DFT results

[r²SCAN+U] TlNiInF6 (P312): cell volume V (Z = 1) = 155.9 Å³